Computed values

Task: estimate the r2SCAN with HSE06's shift result for a-B$_{58}$H$_{33}$Si$_{9}$ (ρ = 1.526 g/cm³) (remark: a learned potential made the glass; this method failed a lab check: refractive index).
Answer: refractive index at a wavelength of 633 nm 2.565

Task: estimate the MS0 result for K$_{3}$RbGe$_{2}$As$_{4}$ [Cm, No. 8] (-2% strain applied along the [100] axis).
Answer: calculated minimum vertical band gap 1.468 eV

Task: estimate the HSE06 result for KPuI6 [R-3].
Answer: calculated minimum direct band gap 0.54 eV

Q: What does r2SCAN give for AgBiO$_{3}$ [Cmmm, No. 65]?
A: The Ag 4d partial density of states at the Fermi level per eV per Ag atom is 0.21, the Bi 6s partial density of states at the Fermi level per eV per Bi atom is 0.14, the Bi 6p partial density of states at the Fermi level per eV per Bi atom is 0.024 and the O 2p partial density of states at the Fermi level per eV per O atom is 0.22.

Task: estimate the r2SCAN result for the Sc$_{Zr}$–Si$_{Zr}$ complex in monoclinic ZrO$_{2}$ (remark: some electrons of Sc_Zr–Si_Zr(-2) may be the host's own).
Answer: (-/2-) defect level above the top of the valence band 4.03 eV

Task: estimate the r2SCAN + spin-orbit coupling result for CoIr$_{5}$Ga$_{6}$ [Cmmm, No. 65].
Answer: μ₀M_spin 0.07 T

Task: estimate the r2SCAN result for Y$_{2}$AuZn$_{3}$Ga$_{4}$ [P$\bar{4}$m2, No. 115].
Answer: Y 4d partial density of states at the Fermi level per eV per Y atom 0.60, Au 5d partial density of states at the Fermi level per eV per Au atom 0.10, Zn 3d partial density of states at the Fermi level per eV per Zn atom 0.014, Ga 4s partial density of states at the Fermi level per eV per Ga atom 0.037 and Ga 4p partial density of states at the Fermi level per eV per Ga atom 0.30

Task: estimate the MACE-MPA-0 (machine-learned potential) result for CuNiCo$_{4}$ [F$\bar{4}$3m, No. 216].
Answer: lowest optical phonon frequency at Γ (imaginary shown as negative) -52.64 cm⁻¹

Task: estimate the r2SCAN result for TiTa$_{2}$Mo$_{3}$ [P4/mmm, No. 123].
Answer: C$_{11}$ 319 GPa, C$_{12}$ 160 GPa, C$_{13}$ 172 GPa, C$_{33}$ 297 GPa, C$_{44}$ 28.6 GPa and C$_{66}$ 40.2 GPa

Task: estimate the r2SCAN with HSE06 band edges result for the C$_{i}$ defect in cubic diamond (C).
Answer: (+/0) defect level above the top of the valence band 1.90 eV, (+/0) defect level below the bottom of the conduction band 3.40 eV, (0/-) defect level above the top of the valence band 3.46 eV, (0/-) defect level below the bottom of the conduction band 1.85 eV and (-/2-) defect level below the bottom of the conduction band 0.06 eV

Q: What does r2SCAN+rVV10 give for a (102)-oriented chalcopyrite CdSiAs$_{2}$ surface [I$\bar{4}$2d, No. 122]?
A: The surface energy is 0.8 J m-2.

Task: estimate the r2SCAN result for Hf$_{4}$ZrTi$_{3}$O$_{4}$ [Cm, No. 8] (+0.8% biaxial strain parallel to (010)).
Answer: d$_{max}$ from O to its first coordination shell 2.352 Å and strain along the (010) plane normal -0.493 %

Q: What does r2SCAN give for ZrTi$_{3}$Sb$_{4}$ [R3, No. 146]?
A: The C$_{15}$ is 0.0 GPa.

Q: What does r2SCAN+rVV10 give for ScCl$_{4}$ [C2/m, No. 12]?
A: The energy above hull (E$_{hull}$) is 36 meV/atom, the cohesion energy is 3.91 eV/atom and the density is 2.05 g/cc.

Task: estimate the r2SCAN result for ReIr [P$\bar{6}$m2, No. 187].
Answer: real part ε$_{1}$ of the complex permittivity for 633 nm light 18 and imaginary relative permittivity (2nk) at 633 nm 23

Q: What does r2SCAN give for GdBiO3 [P63cm] (remark: the magnetic order is undecided)?
A: The net magnetic moment μ is 0.5 μ_B/atom.

Q: What does r2SCAN give for Te$_{2}$SO$_{7}$ [Pmn2$_{1}$, No. 31]?
A: The valence band edge slope dE_v/dT at 300 K with fixed lattice parameters is 0.66 meV/K, the zero-point shift ΔE$_{VBM}$ without lattice expansion is 267 meV and the valence band edge shift at 300 K (fixed lattice) is 410 meV.

Task: estimate the r2SCAN result for V3SiC [Pnma].
Answer: lightness in the CIE L*a*b* color space 78, CIE a* 0.00, CIELAB b* 4 and metric chroma C*$_{ab}$ 4

Task: estimate the r2SCAN result for Ti$_{6}$MnRu$_{5}$ [Immm, No. 71].
Answer: Mn-site V$_{zz}$ -0.55 ×10²¹ V/m², EFG asymmetry parameter η at the Mn site 0.97, magnitude of C$_{Q}$(Mn) 4.36 MHz and max. NQR freq. (Mn) 1.16 MHz

Task: estimate the r2SCAN+rVV10 result for the cubic K$_{2}$SiF$_{6}$ (111)/cubic Si (110) interface, lattice match 2.
Answer: work per unit area to separate the interface into two free surfaces 0.140 J m-2, minimum distance across the interface d$_{min}$ 3.25 Å and interfacial dipole -0.576 eV

Q: What does r2SCAN+rVV10 give for C$_{22}$H$_{26}$Cd$_{2}$N$_{8}$O$_{18}$ [P$\bar{1}$, No. 2]?
A: The effective hole mass at 6 degrees from the direction perpendicular to the a–c plane is 8.7 m_0 and the valence-band hole effective mass at an angle of 5° to c is 36 m_0.

Q: What does HSE06 give for Cu2ZnSiS2Se2 [P1]?
A: The calculated electronic band gap is 2.1 eV.

Task: estimate the r2SCAN+U result for Tl$_{4}$PaU$_{3}$O$_{12}$ [Im$\bar{3}$m, No. 229].
Answer: energy above hull (E$_{hull}$) 0.0 meV/atom and density 9.90 g/cc

Q: What does PBEsol give for WNi$_{2}$Ag [P4/mmm, No. 123]?
A: The density of states N(E) averaged over approximately E$_{F}$ ± 0.2 eV is 0.572 states/eV per atom, the Fermi-surface average of v$_{F}$ is 4.434 10⁵ m/s, the Hill shear modulus is 79.22 GPa, the VRH Young's modulus is 210.6 GPa, the elastic stiffness coefficient c$_{11}$ is 365.1 GPa and the elastic stiffness coefficient c$_{12}$ is 117.8 GPa.